Calculated properties

| Crystal | Space group | Method | Remark | Result |
|---|---|---|---|---|
| Cs3LiP2O7 | C2221 | DFT (r2SCAN) | - | volume of the conventional unit cell (Z = 4) 934.4 Å³ |
| SnGeSiSe6 | Cc | DFT (r2SCAN) | - | volume of the conventional unit cell 1031 Å³; number of formula units Z 4 |
| Ag4TiTe4 (silver titanium telluride) | I-42m | r²SCAN+rVV10 | - | conventional cell volume (18 atoms) 517.9 Å³ |
| ZnSb2S | R3m | rVV10 | doubtful: it relaxed to a cell whose proportions differ from the given one's by over 8% | unit cell volume (hexagonal axes, Z = 3) 343.0 Å³ |
| InMo3N5 | Cmcm | DFT (r2SCAN) | - | unit-cell volume (36 atoms) 382.3 Å³ |
| GeBiSbSe4 | R3m | PBE+D3(BJ) | - | conventional cell volume (hexagonal axes, Z = 3) 508.6 Å³ |
| HfTiO4 (hafnium titanium oxide) | I-4m2 | DFT (LDA) | - | unit cell volume 147.5 Å³; number of atoms in the cell 12 |
| Cs2Ca2PSb | P4mm | PET-OMat-S (machine-learned potential) | - | unit cell volume 238.9 Å³; number of formula units Z 1 |
| Ni2GaSi (nickel gallium silicide) | P-6m2 | DFT (r2SCAN) | - | unit-cell volume 157.9 Å³; number of atoms in the cell 12; volume per atom 13.16 Å³ |
| intermetallic RuCo3 | P-3m1 | SevenNet-0 (machine-learned potential) | - | cell volume 96.25 Å³; number of atoms in the cell 8 |
| RbLiHfTe3 (rubidium lithium hafnium telluride) | P21/m | DFT (r2SCAN) | - | unit-cell volume (12 atoms) 401.9 Å³ |
| CaMg2Se3 | P-3m1 | DFT (r2SCAN) | - | cell volume 133.5 Å³; number of formula units Z 1 |
| intermetallic Ta5NbIn2 | I4/mmm | HISS | - | unit cell volume (16 atoms) 297.1 Å³ |
| Ag2B (silver boride) | Fm-3m | DFT (r2SCAN) | - | unit-cell volume 175.2 Å³; number of formula units Z 4 |
| MnSnBr6 (manganese tin bromide) | R-3 | hybrid DFT (HSE06) | - | unit cell volume (hexagonal axes, Z = 3) 707.4 Å³ |
| SrPb4SeS4 | Imm2 | hybrid DFT (HSE06) | - | volume of the unit cell 546.8 Å³; number of atoms in the cell 20 |